At the r²SCAN+rVV10 level, monoclinic Pr2Br5 in P21/m, no. 11 shows an incompressibility of 29 GPa.

According to r2SCAN, tetragonal CaPd8Al4 in I4/mmm, no. 139 has a CIELAB lightness L* of 79, a CIE a* of 4, a b* (CIELAB color) of 2 and a C* value in CIELAB color space of 4.

According to PET-MAD-S 1.6 (machine-learned potential), hexagonal ordered Mg0.5Zn0.5O in P63mc, no. 186 (6 GPa) has a κl,avg (300 K) of 38.26 W m-1 K-1, a lattice contribution to the thermal conductivity normal to the c axis at 300 K of 44.94 W m-1 K-1, a κph ∥ c at 300 K of 24.92 W m-1 K-1 and an average κL at 300 K (isotopically pure) of 42.27 W m-1 K-1.

At the r2SCAN level, orthorhombic AgZn2Al3 in Cmc21, no. 36 shows an absorptive part of the interband relative permittivity at 0.5 eV of 75, an absorptive part of the interband relative permittivity at 0.75 eV of 51, an absorptive part of the interband relative permittivity at 1 eV of 53, an absorptive part of the interband relative permittivity at 1.25 eV of 56, an absorptive part of the interband relative permittivity at 1.5 eV of 54 and an absorptive part of the interband relative permittivity at 2 eV of 42.

According to r²SCAN+rVV10, glassy germanium-tellurium-selenium (50 at.% Ge, 19 at.% Te and 31 at.% Se) (remark: a learned potential made the glass) has a ρ of 5.09 g/cm³.

According to r2SCAN, Er3Si5 on Si(001), with segregated S has an interfacial energy per unit area (γ_int) of 0.57 J m-2.

According to r2SCAN, monoclinic Sc2Ni3Al9 in C2/c, no. 15 has an incompressibility of 120 GPa.

According to DD-RSH-CAM, a lithium substitutional on zinc in tetragonal ordered Cd0.75Zn0.25Te in I-42m, no. 121 (remark: further charges may be stable) has an ε(+1/−1) − Ev of 0.08 eV and an Ec − ε(+1/−1) of 2.04 eV.